r2SCAN+rVV10 gives BaBiF5 (No. 15) a total magnetic moment of 0.00 μB per formula unit. r2SCAN+rVV10 gives TlS (No. 71) a net magnetic moment of 0.00 μB per formula unit. LDA+U gives LiCoPO4 (No. 82) (remark: another spin order may be lower) a total spin moment of 3.00 μB/formula unit. r²SCAN gives Ba4Au7ScF32 (P1) a magnetic moment of 0.00 μB per formula unit. r2SCAN+rVV10 gives ZrSeS2 (No. 11) a magnetic moment per formula unit of 0.00 μB. HSE predicts that Fe2Co3MnNi2 (Cmmm) (remark: not the ground state) has a total spin moment per formula unit of 16.04 μB. r²SCAN gives Ni3Pd3S8 (No. 166) a total magnetic moment per formula unit of 0.62 Bohr magnetons. PBEsol+SOC predicts that Mn2TaNbO8 (P2) (remark: another spin order may be lower) has a magnetic moment per formula unit of 8.00 μB.